First-principles data

compound & symmetry & method & remark & result \\
\hline
Fr3CoF7 & Pbam & r2SCAN+U & - & unit cell volume (Z = 2) 454.5 Å³; volume per atom 20.66 Å³ \\
VMoSe4 & P-6m2 & DFT (LDA) & doubtful & cell volume V 112.9 Å³; number of atoms in the cell 6 \\
tetragonal dimolybdenum boride & - & SG4 & - & unit-cell volume (12 atoms) 143.5 Å³ \\
EuAg$_7$GaSn$_3$Te$_4$Se$_8$ & P1, no. 1 & r2SCAN+rVV10 & - & volume of the conventional unit cell (Z = 1) 684.7 Å³ \\
TaMo$_3$ & P4/nmm, no. 129 & DFT (r2SCAN) & - & volume of the unit cell 129.3 Å³; number of atoms in the cell 8 \\
KGaTe$_2$ & I-42d, no. 122 & SevenNet-0 (machine-learned potential) & - & unit-cell volume (16 atoms) 601.6 Å³ \\
Mo3As & Pm-3n & DFT (PBEsol) & - & unit-cell volume (Z = 2) 118.3 Å³ \\
BaCu2Se2 & I4/mmm & DFT (r2SCAN) & - & volume of the conventional unit cell (Z = 2) 217.1 Å³; volume per atom 21.71 Å³ \\
Nb$_4$Co$_3$Ni$_3$Ga$_2$ & Pm, no. 6 & DFT (PBEsol) & - & volume of the conventional unit cell (Z = 1) 155.2 Å³; volume per atom 12.93 Å³ \\
Na3LaCl6 & R-3 & hybrid DFT (HSE06) & - & unit cell volume (hexagonal axes) 868.1 Å³; number of formula units Z 3 \\
Al$_4$C$_2$Ge & R3m, no. 160 & DFT (PBE) & - & volume of the conventional unit cell (hexagonal axes) 306.5 Å³; number of atoms in the cell 21 \\
beta-ferrous selenide & P4/nmm, no. 129 & r2SCAN+rVV10 & - & unit cell volume 84.00 Å³; number of atoms in the cell 4; volume per atom 21.00 Å³ \\